{"formula": "Mg-Ni-Ag compound Mg4NiAg", "sg": "P4/mmm, tetragonal", "xc": "r2SCAN", "energy above hull [meV/atom]": 41, "cohesive energy [eV/atom]": 2.49, "states at Fermi level [per eV per atom]": 0.40, "unenhanced Sommerfeld coefficient [mJ/(mol K²)]": 5.64, "density [g/cm³]": 4.09}
{"formula": "Ba-Mg-Ag-Zn compound BaMgAg2Zn2", "sg": "P-3m1, trigonal", "xc": "r2SCAN", "energy above hull [meV/atom]": 34, "cohesive energy [eV/atom]": 2.29, "states at Fermi level [per eV per atom]": 0.50, "unenhanced Sommerfeld coefficient [mJ/(mol K²)]": 7.08, "density [g/cm³]": 6.05}
{"formula": "ScMn3C", "sg": "Pm-3m", "xc": "r2SCAN", "energy above hull [meV/atom]": 160, "cohesive energy [eV/atom]": 4.36, "states at Fermi level [per eV per atom]": 0.48, "unenhanced Sommerfeld coefficient [mJ/(mol K²)]": 5.70, "density [g/cm³]": 5.59}
{"formula": "La4Sb2O", "sg": "I4/mmm, tetragonal", "xc": "r²SCAN+rVV10", "energy above hull [meV/atom]": 78, "cohesive energy [eV/atom]": 5.37, "states at Fermi level [per eV per atom]": 0.74, "unenhanced Sommerfeld coefficient [mJ/(mol K²)]": 12.25, "density [g/cm³]": 6.72, "formation energy with spin-orbit coupling [eV/atom]": -1.746}
{"formula": "Tl3U3SnS8 (thallium uranium tin sulfide)", "sg": "R-3m, rhombohedral", "xc": "r²SCAN+rVV10", "energy above hull [meV/atom]": 54, "cohesive energy [eV/atom]": 4.76, "states at Fermi level [per eV per atom]": 0.26, "unenhanced Sommerfeld coefficient [mJ/(mol K²)]": 9.2, "density [g/cm³]": 6.72, "formation energy with spin-orbit coupling [eV/atom]": -1.178}
{"formula": "Y4GeSe3", "sg": "Cmmm", "xc": "r2SCAN", "energy above hull [meV/atom]": 7, "cohesive energy [eV/atom]": 5.37, "states at Fermi level [per eV per atom]": 0.33, "unenhanced Sommerfeld coefficient [mJ/(mol K²)]": 6.24, "density [g/cm³]": 5.64}
{"formula": "Ba-Sr-Pd compound Ba2SrPd2", "sg": "P4/mbm, tetragonal", "xc": "r2SCAN", "energy above hull [meV/atom]": 43, "cohesive energy [eV/atom]": 3.29, "states at Fermi level [per eV per atom]": 0.29, "unenhanced Sommerfeld coefficient [mJ/(mol K²)]": 3.45, "density [g/cm³]": 5.75}
{"formula": "Li-Pu-Bi compound LiPuBi", "sg": "P6_3/mmc, hexagonal", "xc": "r2SCAN", "energy above hull [meV/atom]": 0.0, "cohesive energy [eV/atom]": 3.07, "states at Fermi level [per eV per atom]": 1.01, "unenhanced Sommerfeld coefficient [mJ/(mol K²)]": 7.14, "density [g/cm³]": 10.09, "formation energy with spin-orbit coupling [eV/atom]": -0.646}
{"formula": "Sc4Rh3Cu", "sg": "P4/mmm", "xc": "r2SCAN", "energy above hull [meV/atom]": 5, "cohesive energy [eV/atom]": 5.41, "states at Fermi level [per eV per atom]": 0.39, "unenhanced Sommerfeld coefficient [mJ/(mol K²)]": 7.36, "density [g/cm³]": 6.87}
{"formula": "Au6GaGe2 (gold gallium germanide)", "sg": "C2/m, monoclinic", "xc": "r2SCAN", "energy above hull [meV/atom]": 104, "cohesive energy [eV/atom]": 3.41, "states at Fermi level [per eV per atom]": 0.37, "unenhanced Sommerfeld coefficient [mJ/(mol K²)]": 7.74, "density [g/cm³]": 13.06, "formation energy with spin-orbit coupling [eV/atom]": 0.046}
{"formula": "La6NSe3S2", "sg": "C2/m, monoclinic", "xc": "r²SCAN+rVV10", "energy above hull [meV/atom]": 24, "cohesive energy [eV/atom]": 5.91, "states at Fermi level [per eV per atom]": 0.41, "unenhanced Sommerfeld coefficient [mJ/(mol K²)]": 11.6, "density [g/cm³]": 6.25}
{"formula": "MnNi9Zn2", "sg": "P4/mmm", "xc": "r2SCAN", "energy above hull [meV/atom]": 18, "cohesive energy [eV/atom]": 4.14, "states at Fermi level [per eV per atom]": 0.69, "unenhanced Sommerfeld coefficient [mJ/(mol K²)]": 19.4, "density [g/cm³]": 8.95}